First-principles data

Task: estimate the r2SCAN meta-GGA result for Ni$_{5}$Eu (P6/mmm).
Answer: Im ε$_{inter}$ at ħω = 0.5 eV 76, Im ε$_{inter}$ at ħω = 0.75 eV 39, Im ε$_{inter}$ at ħω = 1 eV 37, Im ε$_{inter}$ at ħω = 1.25 eV 32, Im ε$_{inter}$ at ħω = 1.5 eV 26 and Im ε$_{inter}$ at ħω = 2 eV 22

Task: estimate the r2SCAN meta-GGA result for In$_{4}$Ca (Imma).
Answer: C$_{44}$ 7.4 GPa, C$_{55}$ 15.1 GPa and C$_{66}$ 14.1 GPa